Computed values

compound & symmetry & theory & cell volume (20 atoms) [Å³] \\
\hline
Na5Al3Cr2O10 & P-1 & r²SCAN+U & 194.2 \\